Q: What does r2SCAN+rVV10 give for Li3PrPm2Te6 (lithium praseodymium promethium telluride) (space group C2/m)?
A: The VB1–VB2 splitting is 0.09 eV.

Task: estimate the DFT-r2SCAN result for O4 Te1 Zn1 (space group P2/c).
Answer: VB1–VB2 splitting 0.28 eV

Task: estimate the r2SCAN+U result for Y2MgNiO6 (yttrium magnesium nickel oxide) (space group R-3).
Answer: VB1–VB2 splitting 0.45 eV

Task: estimate the r2SCAN+rVV10 result for ordered AgInSe0.5S1.5 (space group C2).
Answer: VB1–VB2 splitting 0.10 eV

Q: What does DFT-r2SCAN give for Ca(SCN)2 (space group C2/c)?
A: The VB1–VB2 splitting is 0.14 eV.

Task: estimate the DFT-r2SCAN result for BaHgO2 (barium mercury oxide) (space group R-3m).
Answer: VB1–VB2 splitting 0.00 eV

Task: estimate the DFT-r2SCAN result for As1 Mo1 Na1 O6 (space group Pca2_1).
Answer: VB1–VB2 splitting 0.00 eV

Q: What does DFT-r2SCAN give for LaGaF6 (space group Fm-3m)?
A: The VB1–VB2 splitting is 0.00 eV.

Q: What does DFT-r2SCAN give for Nd2 O7 Si2 (space group P2_1/c)?
A: The VB1–VB2 splitting is 0.00 eV.

Task: estimate the DFT-r2SCAN result for FrOH·H2O (space group Amm2).
Answer: VB1–VB2 splitting 0.25 eV

Task: estimate the r2SCAN+rVV10 result for Tl3La2NdSe6 (thallium lanthanum neodymium selenide) (space group C2/m).
Answer: VB1–VB2 splitting 0.99 eV

Q: What does DFT-r2SCAN give for As2 Ca1 O6 (space group P-31m)?
A: The VB1–VB2 splitting is 0.01 eV.

Task: estimate the r2SCAN+rVV10 result for H4 N1 O3 P1 (space group P2_12_12_1).
Answer: VB1–VB2 splitting 0.00 eV

Task: estimate the r2SCAN+rVV10 result for Tl2MgTe2 (thallium magnesium telluride) (space group Ibam).
Answer: VB1–VB2 splitting 0.06 eV

Task: estimate the r2SCAN+rVV10 result for vacancy-ordered double perovskite K2SnCl6 (space group Fm-3m).
Answer: VB1–VB2 splitting 0.00 eV

Task: estimate the DFT-r2SCAN result for Ca5PbS6 (space group C2/m).
Answer: VB1–VB2 splitting 0.39 eV

Task: estimate the r2SCAN+rVV10 result for Fr2 Po4 Rb1 Ta1 (space group I-42m).
Answer: VB1–VB2 splitting 0.00 eV

Task: estimate the r2SCAN+rVV10 result for ordered Cs0.4Rb0.6H (space group C2/m).
Answer: VB1–VB2 splitting 0.21 eV

Task: estimate the r2SCAN+rVV10 result for C13H15Cl2NO (space group P2_1).
Answer: VB1–VB2 splitting 0.00 eV

Task: estimate the r2SCAN+rVV10 result for C10H14O2 (space group P2_1).
Answer: VB1–VB2 splitting 0.00 eV

Q: What does DFT-r2SCAN give for Zn2Ta2O7 (space group C2/m)?
A: The VB1–VB2 splitting is 0.18 eV.

Q: What does DFT-r2SCAN give for RaTa2V2O11 (radium tantalum vanadium oxide) (space group R-3m)?
A: The VB1–VB2 splitting is 0.07 eV.

Q: What does r2SCAN+rVV10 give for C9H20Cl4N4O2Si (space group P2_1)?
A: The VB1–VB2 splitting is 0.00 eV.

Task: estimate the DFT-r2SCAN result for Ca6 O1 Si2 (space group Fm-3m).
Answer: VB1–VB2 splitting 0.00 eV